Simulation summary

Compound, Space group, Theory, Remark, Result
Ca2RuIrSi2, P-4m2, r²SCAN, -, number of electrons in occupied 4d states per Ru atom 7.7; Ru 4d-band center vs. E_F (occupied states) -2.66 eV; number of electrons in occupied 5d states per Ir atom 8.3; Ir 5d-band center vs. E_F (occupied states) -3.52 eV; number of electrons in occupied 3p states per Si atom 3.2; Si 3p-band center vs. E_F (occupied states) -3.47 eV
Sr3InP3, Pnma, r²SCAN + spin-orbit coupling, "The undoped crystal's own electrons and holes change the coefficient by 10 μV/K or more up to 10¹⁸ per cm³ at 900 K, and the second set's often at heavier doping and lower temperature too. Those values hang on the gap, and on giving electrons and holes the same relaxation time. r2SCAN usually makes a gap too narrow. HSE06 gives these bands a gap of 1.42 eV", S_undoped(600 K) -489 uV/K; S_undoped(900 K) -440 uV/K